{"compound": "TlLaS₂O₆", "space_group": "C2/c", "method": "r2SCAN meta-GGA", "hull distance [meV atom⁻¹]": 100, "cohesive energy per atom [eV/atom]": 4.86, "mass density [g/cm³]": 4.85, "DFT+SOC formation energy [eV/atom]": -1.942}
{"compound": "Li2CaMnI6", "space_group": "R3", "method": "r²SCAN+U+rVV10", "hull distance [meV atom⁻¹]": 36, "mass density [g/cm³]": 4.40, "DFT+SOC formation energy [eV/atom]": -1.303}
{"compound": "CaHf(BO3)2", "space_group": "R-3", "method": "r2SCAN meta-GGA", "hull distance [meV atom⁻¹]": 0.0, "cohesive energy per atom [eV/atom]": 6.98, "mass density [g/cm³]": 4.97, "DFT+SOC formation energy [eV/atom]": -3.196}
{"compound": "KCoRhCl6", "space_group": "C2", "method": "r²SCAN+U+rVV10", "hull distance [meV atom⁻¹]": 25, "mass density [g/cm³]": 3.01}